Simulation summary

formula, space group, case, functional, result, measured
2H-WS2, P63/mmc, "S vacancy, in the growth that favours it most", r²SCAN+rVV10 with HSE06 band edges, "E_f(q = 0, EF = E_VBM) 1.92 eV; E_f(q = -1, EF = E_VBM) 3.16 eV; E_f(q = -2, EF = E_VBM) 4.97 eV", -
Ni3Al2, Fdd2, -, r²SCAN, color coordinate L* 76; CIE 1976 a* coordinate -1; colour coordinate b* 8; C* (CIELAB color) 8, -
Y3IrPd2Al3, "P-62m, #189", -, HSE, calculated energy band gap 0.00 eV, -
Y6GaSn2, "P-62m, #189", -, r²SCAN, shear elastic modulus 40.5 GPa; Young's modulus E 99.7 GPa; Poisson ratio 0.23; mass per unit volume 5.47 g cm⁻³; B 61.2 GPa; universal anisotropy 0.17, -
YMoN2, "Pnma, #62", -, r²SCAN, elastic constant C44 154 GPa; elastic constant C55 108 GPa; elastic constant C66 137 GPa, -
C15H18Br3ClO3, C2, -, r²SCAN+rVV10, mean net atomic charge of O from Bader analysis -1.09 e; mean net atomic charge of Br from Bader analysis -0.14 e; mean net atomic charge of Cl from Bader analysis -0.30 e, -
Hf5N4, "R-3m, #166", -, r²SCAN, "optical dielectric constant (real part, 633 nm) -16; imaginary permittivity ε″ at 633 nm 15", -
Ba(BrO3)2·H2O, "C2/c, #15", -, r²SCAN, ΔE_hull 98 meV atom⁻¹; cohesive energy of the solid 3.26 eV/atom; mass per unit volume 3.95 g cm⁻³, density 3.99 g/cm³ (printed as specific gravity)